DFT results

Within r2SCAN, ZnCd$_3$Cl$_8$ [No. 166] is found to have a non-SOC r2SCAN band gap of 4.29 eV.